At the PBEsol level, monoclinic Pb2Ge3C [Cm, #8] shows a mean atomic volume of 23.7 Å³/atom. According to r²SCAN, rhombohedral intermetallic La3Co7Pd2 [R-3m, #166] has a mean atomic volume of 16.6 Å³/atom.